Formula	Symmetry	System	measured	Theory	Remark	Result
Ba2Ga3Sn	Fmmm	-	-	r2SCAN	metallic, and in good metals electrons carry most of the heat	B/G 1.24; longitudinal elastic wave velocity (vl) 3.98 km/s; shear-wave speed cs 2.49 km/s; mean sound velocity vm 2.74 km/s; Debye characteristic temperature 261 K; minimum lattice thermal conductivity κ_min 0.51 W/mK
CeAgCl5	C2/c	-	-	r2SCAN+rVV10	-	average Ag Bader charge 0.66 e; average Ce Bader charge 2.20 e; average Cl Bader charge -0.57 e
Mg2CdZn3Te6	P1	indium-on-magnesium substitution (site 2 of 2), substitution level 1/4	-	HSE06	doubtful	net spin magnetic moment per cell 0.000 Bohr magnetons; maximum site-projected spin moment 0.000 Bohr magnetons
BeAu2SiS4	I-4	-	-	r2SCAN+SOC	doubtful	hole effective mass (harmonic mean over directions) 0.894 m_e
CrIrPt2	P4/mmm	-	-	r2SCAN	-	volume 14.4 Å^3/atom
β-Al0.75In0.5Ga0.75O3/β-(Al0.375Ga0.625)2O3 heterojunction grown on β-Ga2O3(010)	-	-	-	a dielectric-dependent hybrid+SOC	this method failed a lab check: barrier for holes	VBO (β-Al0.75In0.5Ga0.75O3 − β-(Al0.375Ga0.625)2O3) 0.031 eV
Ca2LiGe3Al4	P-4m2	-	-	r2SCAN	-	average DOS within approximately ±0.2 eV of the Fermi level 0.340 states/eV per atom
2H-molybdenum disulfide	-	fluorine-on-sulfur substitution next to a titanium-on-molybdenum substitution	-	HSE06	-	pair binding energy (neutral defects, energy released on pairing) 1.59 eV
CmAt3	R-3	-	-	r2SCAN+rVV10 shifted to the HSE06 gap	-	RI (long-wavelength limit) 2.19; high-frequency dielectric constant ε∞ 4.79; index of refraction at 589 nm 2.29; long-wavelength birefringence 0.027; birefringence value (Δn) at λ = 589 nm 0.038; Abbe value 16
(114) ZrIn3 surface	I4/mmm	ZrIn3-terminated, with ZrIn3 beneath	-	r2SCAN	-	Zr surface-atom displacement along the outward normal, referenced to the slab center -0.17 Å
Zr6PtSi2	P-62m	-	-	r2SCAN	-	(ρλ)_max (worst transport axis) 35.5 ×10⁻¹⁶ Ω m²
CoPd	Pnma	-	CoPd (phase not stated): ordered moment = 1.97 μB (for Co, neutron diffraction)	r2SCAN+rVV10	-	average DOS within approximately ±0.2 eV of the Fermi level 0.614 states/eV per atom; spin polarization near the Fermi level -63.89 %; maximum site-projected spin moment 2.177 Bohr magnetons